Simulation summary

| crystal | space group | system | method | remark | result | measured |
|---|---|---|---|---|---|---|
| (O2)SnF5 | C2 | - | r2SCAN+rVV10 | - | elastic constant (C44) 4.7 GPa; elastic constant (C55) 14.0 GPa; elastic constant (C66) 10.9 GPa; elastic constant (C15) 6.0 GPa; elastic constant (C25) -1.9 GPa; elastic constant (C35) 5.9 GPa | - |
| thortveitite-type Lu$_{2}$Si$_{2}$O$_{7}$ | - | Hf incorporated on the Lu sublattice, substitution level 1/6 | vdW-DF-cx | doubtful: differences from other cells or methods may come from unequal k-meshes, smearings or other settings | largest spin moment on one atom 0.501 μB | - |
| ScNi2Ga on Ga2AsP(001) | - | - | r2SCAN with HSE06 band edges | this method failed its lab check | electron barrier 0.62 eV; hole barrier 1.19 eV | - |
| TiTa$_{3}$Cr$_{8}$ | #160 | - | r²SCAN | - | shear modulus 89.6 GPa; Young's modulus 240 GPa; Poisson ratio 0.34; density 10.3 g/cm³; hydrostatic bulk modulus 248 GPa; universal anisotropy index 0.09 | - |
| NiCo$_{2}$F$_{6}$ | #136 | - | r2SCAN+U and HSE06 | - | highest polar longitudinal frequency 540 cm-1 | - |
| Na$_{2}$Ba$_{6}$Nb$_{2}$O$_{9}$(PO$_{4}$)$_{2}$ | #164 | - | HSE | - | electronic permittivity 3.40; refractive index 1.85; birefringence 0.018; reflectance below the gap 0.088; electronic polarisability 45.4 Å³ per formula unit | - |
| TiNi$_{6}$Al$_{6}$ | #71 | - | r²SCAN | - | net magnetic moment 0.1 μB per atom | - |
| AlP(100) on ZnO(11$\bar{2}$0) | - | - | r2SCAN+rVV10 | - | work of separation 2.88 J/m²; shortest distance across 1.79 Å; interface dipole 1.72 eV | - |
| C$_{7}$H$_{6}$Cl$_{2}$O$_{3}$S | #2 | - | r2SCAN+rVV10 | - | energy above hull 278 meV/atom; cohesive energy 4.67 eV/atom; density 1.77 g/cm³ | - |
| BaCuAs | P63/mmc | holes | HSE06+SOC | - | Seebeck coefficient at 900 K (doping 1e+18 per cm³) 33 μV/K; Seebeck coefficient at 900 K (doping 1e+19 per cm³) 70 μV/K; Seebeck coefficient at 900 K (doping 1e+20 per cm³) 146 μV/K | - |
| Mn$_{6}$FeCo(101) slab | #123 | - | r²SCAN | - | surface energy 2.1 J/m² | - |
| CaScCu2Ge2 | P-3m1 | (11-20) surface, 4.2 Å film | r2SCAN+SOC | - | work function 3.7 eV | - |
| LiAuAl | #194 | - | r²SCAN | - | nearest neighbours (Au–Al) 2.57 Å; nearest neighbours (Li–Li) 2.73 Å | - |
| CuF$_{2}$ | #12 | - | r2SCAN+U | - | energy above hull 26 meV/atom; density 4.91 g/cm³ | CuF2 (P21/c): density = 4.85 g/cm³ |
| Cs$_{2}$SeCl$_{2}$F$_{4}$ | #139 | - | HSE | - | calculated band gap 3.5 eV | - |
| CeP$_{2}$ | #9 | - | r²SCAN | - | nearest neighbours (P–P) 2.19 Å; nearest neighbours (Ce–P) 2.91 Å | - |
| Ce2AmO6 | P-3m1 | - | r²SCAN | - | magnetisation 0.49 T; spin polarisation at Fermi level 100 % | - |
| Mg$_{16}$IrAl$_{12}$ | #160 | - | r²SCAN | - | states at Fermi level with spin-orbit coupling 0.32 per eV per atom; cohesive energy with spin-orbit coupling 2.71 eV/atom | - |
| Sr$_{2}$CaGa$_{2}$ | #127 | - | r²SCAN | - | field gradient's asymmetry (Ga) 0.35; quadrupole coupling size (Ga) 24.9 MHz; highest NQR line (Ga) 12.7 MHz | - |
| alpha-quartz SiO$_{2}$ | - | Na in an interstitial position next to Zr incorporated on the Si sublattice | HSE | the host may rearrange around Zr_Si–Na_i(-1) | transition level above valence band (+1/-1) 6.31 eV; transition level below conduction band (+1/-1) 1.47 eV | - |
| Cmmm Nb5B6(010) on I23 Bi12GeO20(100) | - | - | r2SCAN+rVV10 | this method failed a lab check: work of separation | work of separation 3.55 J/m² | - |
| Sb$_{2}$SeCl | #166 | - | HSE | - | calculated least direct gap 0.21 eV | - |
| KF$_{3}$ | #166 | - | r²SCAN | - | volume 14 Å³ per atom | - |
| Pt$_{5}$Se$_{4}$(001) on ZrGeO$_{4}$(001) | - | - | r2SCAN+rVV10 | - | shortest distance across 2.32 Å; interface dipole 0.18 eV | - |
| ZrPtZn$_{5}$(100) slab | #123 | top layer half a layer of Zn, then ZrPtZn$_{2}$ | r²SCAN | - | tensile surface stress averaged over directions -0.9 N/m | - |
| AgZnSn$_{2}$As$_{4}$ | #82 | - | r²SCAN | - | net magnetic moment 0.0 μB per atom | - |
| HfZrNi$_{4}$Ga$_{2}$ | #187 | - | r²SCAN | - | interband ε2 (3 eV) 16; interband ε2 (5 eV) 9.9 | - |
| ScMnRhSi2 | I-4m2 | - | r²SCAN | - | quadrupole coupling size (Mn) 13.1 MHz; highest NQR line (Mn) 3.65 MHz; field gradient Vzz (Rh) 3.30 ×10²¹ V/m²; field gradient's asymmetry (Rh) 0.38; field gradient Vzz (Si) -0.83 ×10²¹ V/m²; field gradient's asymmetry (Si) 0.83 | - |
| Pt2Bi3Sb | P21 | - | r2SCAN+rVV10 | - | resistivity times mean free path along worst axis 39.6 ×10⁻¹⁶ Ω m² | - |
| CoNi2Sn4 | C2/m | - | GAM | doubtful: it includes the strain energy of another functional's geometry | formation energy -0.1 eV per atom | - |
| potassium barium uranium selenide K₂BaUSe₄ | P2/m | - | r2SCAN+rVV10 | - | mean electron effective mass 2.80 electron masses | - |
| Ca$_{2}$(C$_{2}$O$_{4}$)Cl$_{2}$·2H$_{2}$O | #12 | - | r²SCAN | - | bulk modulus 48 GPa | - |